Simulation summary

r²SCAN gives monoclinic Ga2Pd8As (space group C2/m) an elastic constant C11 of 168 GPa, an elastic constant C12 of 131 GPa, an elastic constant C13 of 137 GPa, an elastic constant C22 of 231 GPa, an elastic constant C23 of 145 GPa and an elastic constant C33 of 213 GPa.
r2SCAN+rVV10 predicts that monoclinic Bi4Al2Ba3 (space group C2/c) has an elastic constant C46 of -4.3 GPa.
r²SCAN gives LaIr3Pt2 (space group P6/mmm) an elastic constant C11 of 328 GPa, an elastic constant C12 of 172 GPa, an elastic constant C13 of 150 GPa, an elastic constant C33 of 441 GPa and an elastic constant C44 of 105 GPa.
r²SCAN predicts that HfTa3Si2 (space group Fmm2) has an elastic constant C44 of 96.1 GPa, an elastic constant C55 of 158 GPa and an elastic constant C66 of 159 GPa.
r2SCAN+rVV10 gives monoclinic PtNi3Te8 (space group C2/m) an elastic constant C46 of 10.3 GPa.
r²SCAN gives monoclinic Au2Ag5Pd (space group Cm) an elastic constant C44 of 33.7 GPa, an elastic constant C55 of 26.2 GPa, an elastic constant C66 of 26.3 GPa, an elastic constant C15 of 0.5 GPa, an elastic constant C25 of 0.0 GPa and an elastic constant C35 of -0.3 GPa.
r²SCAN gives monoclinic In2Mg3Ba2 (space group C2/m) an elastic constant C11 of 47.5 GPa, an elastic constant C12 of 22.4 GPa, an elastic constant C13 of 11.4 GPa, an elastic constant C22 of 56.9 GPa, an elastic constant C23 of 18.5 GPa and an elastic constant C33 of 46.7 GPa.
r²SCAN gives monoclinic Cr4BaS7 (space group P2_1/c) an elastic constant C44 of 59.3 GPa, an elastic constant C55 of 26.4 GPa, an elastic constant C66 of 18.8 GPa, an elastic constant C15 of -1.0 GPa, an elastic constant C25 of -0.6 GPa and an elastic constant C35 of -0.6 GPa.
r²SCAN predicts that tetragonal ZnZrMgSc (space group P4mm) has an elastic constant C11 of 110 GPa, an elastic constant C12 of 48.3 GPa, an elastic constant C13 of 63.2 GPa, an elastic constant C33 of 77.4 GPa, an elastic constant C44 of 75.2 GPa and an elastic constant C66 of 43.1 GPa.
r2SCAN+rVV10 predicts that monoclinic BiYI6 (space group C2) has an elastic constant C46 of -0.6 GPa.
r²SCAN gives monoclinic Zn2Pd4La3 (space group C2/m) an elastic constant C46 of 2.8 GPa.
r²SCAN predicts that CaAgF6 (space group P-1) has an elastic constant C44 of 57.7 GPa, an elastic constant C55 of 15.1 GPa, an elastic constant C66 of 20.2 GPa, an elastic constant C14 of 14.5 GPa, an elastic constant C15 of 3.7 GPa and an elastic constant C16 of 1.9 GPa.
r²SCAN predicts that orthorhombic Cu2RhZr3 (space group Cmmm) has an elastic constant C11 of 186 GPa, an elastic constant C12 of 101 GPa, an elastic constant C13 of 128 GPa, an elastic constant C22 of 184 GPa, an elastic constant C23 of 122 GPa and an elastic constant C33 of 186 GPa.
r²SCAN predicts that rhombohedral MgTe6O13 (space group R-3) has an elastic constant C11 of 108 GPa, an elastic constant C12 of 24.2 GPa, an elastic constant C13 of 12.1 GPa, an elastic constant C33 of 111 GPa, an elastic constant C44 of 25.3 GPa and an elastic constant C14 of 1.7 GPa.
r2SCAN+U predicts that triclinic MnMg2SbO6 (space group P1) has an elastic constant C24 of 25.3 GPa, an elastic constant C25 of -8.0 GPa, an elastic constant C26 of 0.7 GPa, an elastic constant C34 of 22.1 GPa, an elastic constant C35 of -10.8 GPa and an elastic constant C36 of 0.6 GPa.
r²SCAN predicts that monoclinic In4Ag2Ba3 (space group C2/m) has an elastic constant C46 of 0.0 GPa.